Simulation summary

formula & space group & method & result \\
\hline
Pd2AuGa4 & C2/m & DFT (r2SCAN) & number of electrons in occupied 4p states per Ga atom 2.0; mean energy of the filled gallium 4p states measured from the Fermi level -3.68 eV \\
Rb3PbZn2F9 & P-3m1 & DFT (r2SCAN) & number of electrons in occupied 4p states per Rb atom 6.0; DOS-weighted average of E − E_VBM over occupied Rb 4p states -9.05 eV; number of electrons in occupied 6s states per Pb atom 1.8; DOS-weighted average of E − E_VBM over occupied Pb 6s states -4.92 eV; number of electrons in occupied 6p states per Pb atom 0.7; DOS-weighted average of E − E_VBM over occupied Pb 6p states -4.19 eV \\
RbFe2PdCl8 & C2/m & r2SCAN+U+rVV10 & number of electrons in occupied 4p states per Rb atom 6.0; DOS-weighted average of E − E_VBM over occupied Rb 4p states -10.37 eV; number of electrons in occupied 3d states per Fe atom 5.9; DOS-weighted average of E − E_VBM over occupied Fe 3d states -6.66 eV; number of electrons in occupied 4d states per Pd atom 9.0; DOS-weighted average of E − E_VBM over occupied Pd 4d states -1.44 eV \\
Ag2ZnF6 & P21/c & DFT (r2SCAN) & number of electrons in occupied 4d states per Ag atom 9.3; DOS-weighted average of E − E_VBM over occupied Ag 4d states -2.21 eV; number of electrons in occupied 3d states per Zn atom 9.9; DOS-weighted average of E − E_VBM over occupied Zn 3d states -3.51 eV; number of electrons in occupied 2p states per F atom 5.7; DOS-weighted average of E − E_VBM over occupied F 2p states -3.19 eV \\
Sc6AsP2S3 & C2/m & DFT (r2SCAN) & number of electrons in occupied 3d states per Sc atom 1.9; mean energy of the filled scandium 3d states measured from the Fermi level -3.50 eV; number of electrons in occupied 4s states per As atom 1.6; mean energy of the filled arsenic 4s states measured from the Fermi level -11.64 eV; number of electrons in occupied 4p states per As atom 4.1; mean energy of the filled arsenic 4p states measured from the Fermi level -3.40 eV \\
CeAuAl & Pnma & DFT (r2SCAN) & number of electrons in occupied 5d states per Ce atom 2.2; mean energy of the filled cerium 5d states measured from the Fermi level -2.37 eV; number of electrons in occupied 4f states per Ce atom 1.2; mean energy of the filled cerium 4f states measured from the Fermi level -0.34 eV; number of electrons in occupied 5d states per Au atom 9.5; mean energy of the filled gold 5d states measured from the Fermi level -5.22 eV \\
MnN & F-43m & DFT (r2SCAN) & number of electrons in occupied 3d states per Mn atom 5.2; mean energy of the filled manganese 3d states measured from the Fermi level -3.41 eV; number of electrons in occupied 2p states per N atom 4.3; mean energy of the filled nitrogen 2p states measured from the Fermi level -4.96 eV \\
Mg5Rh6Bi & Cmmm & DFT (r2SCAN) & number of electrons in occupied 4d states per Rh atom 8.8; mean energy of the filled rhodium 4d states measured from the Fermi level -2.00 eV; number of electrons in occupied 6s states per Bi atom 1.6; mean energy of the filled bismuth 6s states measured from the Fermi level -12.10 eV; number of electrons in occupied 6p states per Bi atom 3.4; mean energy of the filled bismuth 6p states measured from the Fermi level -4.51 eV \\
NaPbIn2I6 & R3 & r2SCAN+rVV10 & number of electrons in occupied 5p states per I atom 5.3; mean energy of the filled iodine 5p states measured from the Fermi level -2.78 eV \\
Zr4ZnIn & C2/m & DFT (r2SCAN) & number of electrons in occupied 4d states per Zr atom 3.2; mean energy of the filled zirconium 4d states measured from the Fermi level -1.24 eV; number of electrons in occupied 3d states per Zn atom 9.9; mean energy of the filled zinc 3d states measured from the Fermi level -7.04 eV; number of electrons in occupied 5s states per In atom 1.2; mean energy of the filled indium 5s states measured from the Fermi level -5.99 eV \\
Pd15AgBi4 & P4/mmm & DFT (r2SCAN) & number of electrons in occupied 6p states per Bi atom 2.9; mean energy of the filled bismuth 6p states measured from the Fermi level -4.70 eV \\
Tl3InU2Se6 & C2/m & r2SCAN+rVV10 & number of electrons in occupied 6d states per U atom 2.2; number of electrons in occupied 5f states per U atom 3.0; mean energy of the filled uranium 5f states measured from the Fermi level -0.69 eV; number of electrons in occupied 4p states per Se atom 4.4; mean energy of the filled selenium 4p states measured from the Fermi level -3.28 eV \\
HfVCr4 & F-43m & DFT (r2SCAN) & number of electrons in occupied 5d states per Hf atom 3.1; mean energy of the filled hafnium 5d states measured from the Fermi level -2.17 eV; number of electrons in occupied 3d states per V atom 3.8; mean energy of the filled vanadium 3d states measured from the Fermi level -1.61 eV; number of electrons in occupied 3d states per Cr atom 5.2; mean energy of the filled chromium 3d states measured from the Fermi level -2.01 eV \\
LuPdSn & P-62m & DFT (r2SCAN) & number of electrons in occupied 5d states per Lu atom 2.1; mean energy of the filled lutetium 5d states measured from the Fermi level -2.71 eV; number of electrons in occupied 4f states per Lu atom 14; mean energy of the filled lutetium 4f states measured from the Fermi level -5.26 eV; number of electrons in occupied 4d states per Pd atom 9.3; mean energy of the filled palladium 4d states measured from the Fermi level -3.66 eV \\
TlBiCdF6 & P-31c & DFT (r2SCAN) & number of electrons in occupied 6s states per Tl atom 2.0; DOS-weighted average of E − E_VBM over occupied Tl 6s states -1.97 eV; number of electrons in occupied 6p states per Tl atom 0.3; DOS-weighted average of E − E_VBM over occupied Tl 6p states -3.01 eV; number of electrons in occupied 6s states per Bi atom 1.9; DOS-weighted average of E − E_VBM over occupied Bi 6s states -7.61 eV \\
TlInGa2Br8 & I-4m2 & r2SCAN+rVV10 & number of electrons in occupied 4s states per Ga atom 0.9; DOS-weighted average of E − E_VBM over occupied Ga 4s states -7.76 eV; number of electrons in occupied 4p states per Ga atom 1.6; number of electrons in occupied 4p states per Br atom 5.3; DOS-weighted average of E − E_VBM over occupied Br 4p states -2.03 eV \\